DFT results

DFT (r2SCAN) predicts that Cu4 Pt1 Zn2 (space group #139) has a cell volume (14 atoms) of 195.0 Å³ and a volume per atom of 13.93 Å³.